Simulation summary

Ca2AuGa (space group Amm2, #38) | PBEsol | unit cell volume 200.1 Å³ | number of atoms in the cell 8
carbon dioxide phase III | rev-vdW-DF2 | cell volume V (12 atoms) 171.9 Å³
YBi2OsO7 (space group Amm2, #38) | r2SCAN | unit cell volume 606.3 Å³ | number of atoms in the cell 44
tungsten | rSCAN | conventional cell volume (2 atoms) 31.82 Å³ | volume per atom 15.91 Å³
Zr2Ir (space group I4/mcm) | rev-vdW-DF2 | unit-cell volume 240.5 Å³ | number of atoms in the cell 12
Cu3AsS4 (space group P-43m, #215) | r2SCAN | unit cell volume (8 atoms) 145.4 Å³ | volume per atom 18.18 Å³
RhNi4Al5 (space group P4/mmm, #123) | PBEsol | cell volume 120.4 Å³ | number of formula units Z 1
K2NaInSb2 (space group Cmce, #64) | r2SCAN+rVV10 | volume of the conventional unit cell (Z = 8) 1597 Å³ | volume per atom 33.27 Å³
Zn2Ni3As (space group R-3m, #166) | LDA | cell volume (hexagonal axes, 18 atoms) 217.0 Å³
Rb4O8ICl3 (space group Imm2) | r2SCAN | unit cell volume 656.3 Å³ | number of atoms in the cell 32
half-Heusler FeZrTe | HSEsol | cell volume 211.8 Å³ | number of atoms in the cell 12
W6CoMn2Ni3 (space group P4mm) | PBEsol | cell volume V (12 atoms) 157.7 Å³